[PBEsol] Pd6CuIn2 (#12): unit cell volume (18 atoms) = 275.2 Å³, volume per atom = 15.29 Å³